DFT results

## trigonal AsTeCl in P3m1, temp. 300 K
r2SCAN+rVV10 results
lattice contribution to the thermal conductivity along a within one grain of size 100 nm: 2.8 W/(m·K)
κL along b in a single 100 nm grain: 2.8 W/(m·K)
lattice thermal conductivity κL of an individual 100 nm crystallite along the c axis: 0.65 W/(m·K)